Simulation summary

Crystal; Space group; Theory; Result; experimental value
Rb2CaPaSe4; P2/m; r2SCAN+rVV10; "convex hull distance ΔE_hull 0.0 meV/atom; cohesive energy per atom 4.51 eV/atom; theoretical density 5.00 g cm⁻³; ΔEf with SOC -1.812 eV/atom"; -
Rb2NaGaAs2; Ibam; r2SCAN+rVV10; "convex hull distance ΔE_hull 0.0 meV/atom; cohesive energy per atom 2.63 eV/atom; theoretical density 4.00 g cm⁻³"; -
CsSbH2Cl8; P-1; r2SCAN+rVV10; "convex hull distance ΔE_hull 10 meV/atom; cohesive energy per atom 2.69 eV/atom; theoretical density 2.93 g cm⁻³; ΔEf with SOC -1.128 eV/atom"; -
Cu2AlBr6; C2/m; r2SCAN+U+rVV10; "convex hull distance ΔE_hull 49 meV/atom; theoretical density 4.14 g cm⁻³"; -
NiSbO2; C222_1, orthorhombic; r2SCAN+U; "convex hull distance ΔE_hull 295 meV/atom; theoretical density 6.35 g cm⁻³; ΔEf with SOC -0.963 eV/atom"; -
UKCs2Te4; P2/m, monoclinic; r2SCAN+rVV10; "convex hull distance ΔE_hull 68 meV/atom; cohesive energy per atom 3.45 eV/atom; theoretical density 5.09 g cm⁻³; ΔEf with SOC -1.149 eV/atom"; -
MgPb2Na2O6; C2/m, monoclinic; r2SCAN; "convex hull distance ΔE_hull 41 meV/atom; cohesive energy per atom 4.00 eV/atom; theoretical density 6.40 g cm⁻³; ΔEf with SOC -1.545 eV/atom"; -
TaC10N2H10Cl4; C2/m, monoclinic; r2SCAN+rVV10; "convex hull distance ΔE_hull 176 meV/atom; cohesive energy per atom 4.92 eV/atom; theoretical density 2.46 g cm⁻³; ΔEf with SOC -0.344 eV/atom"; -
CuK2P2O7; Pnma, orthorhombic; r2SCAN+U; "convex hull distance ΔE_hull 0.0 meV/atom; theoretical density 2.93 g cm⁻³"; -
zircon VGdO4; -; r2SCAN; "convex hull distance ΔE_hull 0.0 meV/atom; cohesive energy per atom 6.59 eV/atom; theoretical density 5.48 g cm⁻³"; density = 5.48 g/cm³ (zircon, single crystal)
PdCuP2O7; C2/c, monoclinic; r2SCAN+U; "convex hull distance ΔE_hull 0.0 meV/atom; theoretical density 4.26 g cm⁻³"; -
C10H13NO3; P-1, triclinic; r2SCAN+rVV10; "convex hull distance ΔE_hull 186 meV/atom; cohesive energy per atom 4.75 eV/atom; theoretical density 1.45 g cm⁻³"; -
Hf2ON2; C2/m; r2SCAN; "convex hull distance ΔE_hull 70 meV/atom; cohesive energy per atom 7.43 eV/atom; theoretical density 11.24 g cm⁻³; ΔEf with SOC -2.396 eV/atom"; -
FeSeO4·H2O; C2/c, monoclinic; r2SCAN+U; "convex hull distance ΔE_hull 40 meV/atom; theoretical density 3.63 g cm⁻³"; -
Cd(NO3)(OH)·H2O; Pbca; r2SCAN+rVV10; "convex hull distance ΔE_hull 0.0 meV/atom; cohesive energy per atom 3.66 eV/atom; theoretical density 3.46 g cm⁻³"; -
UCsH2Br8; P-1, triclinic; r2SCAN+rVV10; "convex hull distance ΔE_hull 0.0 meV/atom; cohesive energy per atom 3.14 eV/atom; theoretical density 4.52 g cm⁻³; ΔEf with SOC -1.204 eV/atom"; -